| crystal | space group | case | method | remark | result | expt. |
|---|---|---|---|---|---|---|
| P63/mmc C(0001)/P63/mmc Co(0001) | - | - | r2SCAN+rVV10 | - | work of separation 0.532 J/m²; shortest distance across 2.27 Å; contact potential -0.744 eV | - |
| ordered Cd0.75Zn0.25S0.25Se0.75 | #6 | neutral Va_Zn, pure-element reservoirs, 32-atom supercell | optB88-vdW | doubtful: it includes the strain energy of another functional's geometry | formation energy 3.19 eV | - |
| HfH2Te | #160 | evaluated at temperature T = 300 K | r²SCAN | - | lattice thermal conductivity (a) 7.3 W/(m K); lattice thermal conductivity (b) 7.3 W/(m K); lattice thermal conductivity (c) 7.5 W/(m K) | - |
| Zr5SnTe2 | #140 | - | r2SCAN with the coupling to phonons | - | Sommerfeld coefficient γ in r2SCAN 37.31 mJ/(mol K²) | - |
| LiNb3O8 | #14 | - | GGA-PBEsol | - | static dielectric constant 35.6 | static permittivity = 34 |
| Li2CrV3O8 | #15 | - | r2SCAN+U | - | quadrupole coupling size (Cr) 4.60 MHz; highest NQR line (Cr) 2.62 MHz | - |
| TiSe5 | #63 | evaluated at temperature T = 300 K | r2SCAN+rVV10 | metallic, and in good metals electrons carry most of the heat; the lattice part leaves out scattering by electrons, so may be too high | lattice thermal conductivity (a) 7.5 W/(m K); lattice thermal conductivity (b) 0.89 W/(m K); lattice thermal conductivity (c) 3.0 W/(m K) | - |
| EuOF | #166 | evaluated at temperature T = 600 K | r²SCAN | - | lattice thermal conductivity 4.0 W/(m K); isotopically pure lattice thermal conductivity 4.1 W/(m K); lattice thermal conductivity in 100 nm grains 3.1 W/(m K); lattice thermal diffusivity 1.4 mm²/s; isochoric heat capacity 2.84 MJ/(m³ K); heat capacity weighted anharmonic linewidth percent of frequency 4.6 | - |